{"formula": "(213̄0) Fe₆Ga₂B surface", "sg": "P6̄2m, hexagonal", "xc": "DFT (r2SCAN)", "surface energy σ [J/m2]": 2.0}
{"formula": "YMnNiGe2", "sg": "I-4m2", "case": "(100) surface, 4.0 Å film", "xc": "DFT-PBEsol", "surface energy σ [J/m2]": 1.6}
{"formula": "Ba6Ti3Te2O18", "sg": "Cm", "case": "(110) surface", "xc": "DFT (r2SCAN)", "surface energy σ [J/m2]": 0.8}
{"formula": "(100) Sr₇NiGa₁₆Te₁₆Se₁₆ surface", "sg": "P2, monoclinic", "case": "spin-restricted", "xc": "DFT (r2SCAN)", "surface energy σ [J/m2]": 0.3}
{"formula": "(010) Sr₂Au₃Ag surface", "sg": "Cm, monoclinic", "case": "7.1 Å thin film", "xc": "DFT-PBEsol", "surface energy σ [J/m2]": 0.9}
{"formula": "(102) Mg₁₆HfSn₇Ge₈P₃₂ surface", "sg": "I4̄, tetragonal", "xc": "DFT (r2SCAN)", "surface energy σ [J/m2]": 0.8}
{"formula": "(100) Sr₂CoGe₂O₇ surface", "sg": "P4̄2₁m, tetragonal", "case": "top layer half a plane of CoO, then O", "xc": "r2SCAN+U", "surface energy σ [J/m2]": 1.2}
{"formula": "zircon-type gadolinium chromate(V)", "case": "(110) surface plane, 7.6 Å thin film", "xc": "DFT (r2SCAN)", "remark": "doubtful: it includes the strain energy of another functional's geometry", "surface energy σ [J/m2]": 0.7}
{"formula": "(001) NbPt₂Pd₆ surface", "sg": "C2/m, monoclinic", "case": "11.8 Å thin film", "xc": "DFT-PBEsol", "surface energy σ [J/m2]": 1.8}
{"formula": "(0001) Ta₉Au₂ surface", "sg": "R3̄m, rhombohedral", "xc": "DFT (r2SCAN)", "surface energy σ [J/m2]": 2.2}
{"formula": "(111) Ti₃ZnO surface", "sg": "Pm3̄m, cubic", "xc": "DFT (r2SCAN)", "surface energy σ [J/m2]": 1.8}
{"formula": "NaVSe2", "sg": "R-3m", "case": "(11-26) surface, ending in Se over NaV", "xc": "DFT (r2SCAN)", "surface energy σ [J/m2]": 0.5}